With r²SCAN with HSE06 band edges, we obtain for a Ni vacancy (VNi) in half-Heusler ZrNiSn (growth conditions giving the lowest defect formation energy) a defect formation energy at mid-gap of 1.03 eV.
With r²SCAN+rVV10 with HSE06 band edges, we obtain for Zn vacancy in CdZn3Se4 [P-4m2] (site 2f at 0.5 0.5 0.26, in the growth that favours it most) (remark: further charges may be stable) a defect formation energy at mid-gap of 1.14 eV.
Calculations on S on Cl's site in Pb2NbO2(SeO3)2Cl [P21] (in the growth that favours it most) with r²SCAN with HSE06 band edges (remark: further charges may be stable) yield a defect formation energy at mid-gap of 3.87 eV.
Calculations on a N atom occupying an O lattice site (NO) in Nd(SO4)(OH) [P21/c] (4e site, x = 0.2, y = 0.07, z = 0.95, in the growth limit that most favours the defect) with r²SCAN with HSE06 band edges yield a defect formation energy at mid-gap of 2.57 eV.